{"compound": "orthorhombic AlNa3P2", "space_group": "Ibam", "system": "(121) surface, top layer Na, then Na and NaAl", "method": "r2SCAN", "computed surface band gap [eV]": 1.87}
{"compound": "Lu2TiO5", "space_group": "Pnma", "system": "(001) surface, ending in O over Lu", "method": "r2SCAN", "computed surface band gap [eV]": 2.75}